1. Te2SO7 in Pmn21, no. 31: GGA-PBE magnetic moment 0.00 μB per atom
2. ordered Ti0.5Zr0.5(100) slab in Pmmn, no. 59, 10.7-Å-thick slab: GGA-PBEsol γ_surf 1.80 J/m2
3. Mg2TaO3(BO3) in Cmcm: DD-r2SCANH with spin-orbit coupling computed energy band gap 6.21 eV
4. CaGeMoO6 in P312: r²SCAN computed energy band gap 2.24 eV